DFT results

With r2SCAN+rVV10, we obtain for NiCuAl₂ (I-4m2) a formation energy of -0.38 eV/atom.
With GGA-PBEsol, we obtain for Ag₂HgGeS₃Te (Cm) a formation energy of -0.18 eV/atom.
Calculations on La₂CoRuO₈ (P-1) with r2SCAN+U yield a formation energy of -2.13 eV/atom.
Calculations on Ba₂SrB₂O₆ (R-3m) with GGA-PBEsol yield a formation energy of -2.88 eV/atom.
Calculations on ZrSnPtS₆ (Cm) with optPBE-vdW yield a formation energy of -0.88 eV/atom.
Calculations on Cu₁₅BeB₁₆PSe₃₁ (P1) with r2SCANh yield a formation energy of -0.23 eV/atom.
Calculations on HfWSi (P-62m) with PET-OMat-S (machine-learned potential) yield a formation energy of -0.54 eV/atom.
With r2SCAN+rVV10, we obtain for CuInZrTe₄ (Pc) a formation energy of -0.50 eV/atom.
Calculations on Fe₃Ni₆Ga (P2₁/m) with r2SCAN meta-GGA yield a formation energy of -0.15 eV/atom.
With r2SCAN+U+rVV10, we obtain for VTcOF₅·4H₂O (P2₁) a formation energy of -1.73 eV/atom.
With r2SCAN meta-GGA, we obtain for La₂Cu₄Zn₃In (P-4m2) a formation energy of -0.27 eV/atom.
With r2SCAN meta-GGA, we obtain for Ni₇Be₄Zn₂Si (P4/mmm) a formation energy of -0.41 eV/atom.
With r2SCAN meta-GGA, we obtain for MgNi₁₂Ga₃ (P4/mmm) a formation energy of -0.22 eV/atom.
With r2SCAN meta-GGA, we obtain for YPdTl (P-62m) a formation energy of -0.73 eV/atom.
Calculations on Na₃AgO₂ (Ibam) with r2SCAN meta-GGA yield a formation energy of -1.16 eV/atom.
With r2SCAN meta-GGA, we obtain for tetragonal Mo₂B a formation energy of -0.33 eV/atom. When it is measured, the formation enthalpy is -106.8 kJ/mol (tetragonal).
With r2SCAN+rVV10, we obtain for Cu₂SbBr₆ (C2/m) a formation energy of -0.47 eV/atom.
With r2SCAN+rVV10, we obtain for Cd2Sn2Sb3As (C2) a formation energy of -0.08 eV/atom.
Calculations on Sc₂CuAlO₅ (P3m1) with MS2 (remark: doubtful: it includes the strain energy of another functional's geometry) yield a formation energy of -2.65 eV/atom.
With GGA-PBEsol, we obtain for Hf6O (P-31m) a formation energy of -0.82 eV/atom.
With r2SCAN+rVV10, we obtain for CsAcHgTe₃ (Cmcm) a formation energy of -1.27 eV/atom.
Calculations on MnRu₁₅ZnGe₁₅ (R3) with r2SCANh yield a formation energy of -0.33 eV/atom.
Calculations on WAl₅ (R32) with rev-vdW-DF2 (remark: doubtful: it includes the strain energy of another functional's geometry) yield a formation energy of -0.12 eV/atom.
With r2SCAN meta-GGA, we obtain for Ag₇Ga₃ (C2/m) a formation energy of 0.03 eV/atom.
With GGA-PBEsol, we obtain for C14 Laves phase NbFe₂ a formation energy of -0.18 eV/atom. In experiments on it, the formation enthalpy is -0.212 eV/atom (298 K).
With HSE06 hybrid DFT, we obtain for La₃Co₃Bi (P6₃/m) (remark: doubtful: it includes the strain energy of another functional's geometry) a formation energy of -0.38 eV/atom.
Calculations on CuAuTe₃ (P3m1) with r2SCAN+rVV10 yield a formation energy of 0.03 eV/atom.
Calculations on Hf2V3Ir (R-3m) with r2SCAN meta-GGA yield a formation energy of -0.52 eV/atom.
Calculations on CaScRh2 (P4/mmm) with r2SCAN meta-GGA yield a formation energy of -0.73 eV/atom.
With r2SCAN meta-GGA, we obtain for double perovskite Sr₂TmRuO₆ a formation energy of -2.78 eV/atom.
With HSE06 hybrid DFT, we obtain for Sr₃La₃Al₃Ti₂ReO₁₈ (Cm) a formation energy of -3.15 eV/atom.
Calculations on NpHBr₅ (C2/c) with r2SCAN+rVV10 yield a formation energy of -1.19 eV/atom.